Simulation summary

OSc$_{2}$Se$_{2}$ (C2/m, no. 12)
functional: AFQMC on cohesion (with the RPA's size correction)
cohesive energy by AFQMC: 5.68 eV per atom
share of the cohesive energy that comes from correlation: 32 %